First-principles data

- Rb2Zr(IO3)6 in #148, at T = 300 K: DFT-r2SCAN lattice thermal conductivity (a) 1.1 W/(m K), lattice thermal conductivity (b) 1.1 W/(m K), lattice thermal conductivity (c) 1.1 W/(m K)
- C12H12CuN4O4 in #15: r²SCAN+rVV10 volume 9.3 Å³ per atom
- Al3Ge in #221: PET-OMAD-S (machine-learned potential) volume 16.5 Å³ per atom
- V3B2 (100)/AlSb (110) Schottky contact: r²SCAN+rVV10 with HSE06 band edges (remark: this method failed a lab check: a barrier's change between two metals on one substrate) electron barrier 1.27 eV, hole barrier 0.280 eV
- AgGa2 in #164: DFT-r2SCAN states at the Fermi level per eV per atom of its element (Ag 4d) 0.047, states at the Fermi level per eV per atom of its element (Ga 4s) 0.076, states at the Fermi level per eV per atom of its element (Ga 4p) 0.25
- P21/c La2SiO5(100) on R-3m BaSiF6(10-10): r²SCAN+rVV10 with HSE06 band edges valence offset (film less substrate) 3.33 eV, conduction offset (film less substrate) -0.75 eV
- SrPd2Ge in #62: DFT-r2SCAN quadrupole coupling size (Pd) 111 MHz, highest NQR line (Pd) 30.6 MHz, field gradient Vzz (Ge) 4.83 ×10²¹ V/m², field gradient's asymmetry (Ge) 0.36, quadrupole coupling size (Ge) 22.9 MHz, highest NQR line (Ge) 3.78 MHz
- BaMo3O10 in #14, substitutional N impurity at the O site (N(O)), 4e site (0.37, 0.12, 0.11): r²SCAN with HSE06 band edges emission width at 300 K (electron capture at charge 0) 0.68 eV
- Se2O5 in #14, valence-band holes: r²SCAN + spin-orbit coupling Seebeck coefficient at 900 K (doping 1e+18 per cm³) 786 μV/K, Seebeck coefficient at 900 K (doping 1e+19 per cm³) 588 μV/K, Seebeck coefficient at 900 K (doping 1e+20 per cm³) 390 μV/K, Seebeck coefficient at 900 K (doping 1e+21 per cm³) 197 μV/K
- Hf2Zr3TaN6 in #12: DFT-r2SCAN field gradient Vzz (Hf) 1.26 ×10²¹ V/m², field gradient's asymmetry (Hf) 0.15, quadrupole coupling size (Hf) 103 MHz, highest NQR line (Hf) 22.0 MHz, field gradient Vzz (Ta) -1.11 ×10²¹ V/m², field gradient's asymmetry (Ta) 0.74
- α-Sr2CrO4 in #139, 120° magnetic spiral: BLYP net magnetic moment 0.00 μB per atom
- CdTe, Ag–In defect pair (Ag(Cd)–In(Cd)): DFT-r2SCAN binding energy (positive if they attract) (Ag_Cd(-1) + In_Cd(+1) → Ag_Cd–In_Cd(0)) 0.31 eV